Simulation summary

* Ce2Na3Se6Tl in C2/m, no. 12: r2SCAN+rVV10 cell volume V 636.5 Å³, number of formula units Z 2